crystal	space group	functional	density of states at the Fermi level with spin-orbit coupling [per eV per atom]
PuHI	P4/nmm, no. 129	r2SCAN+rVV10	0.88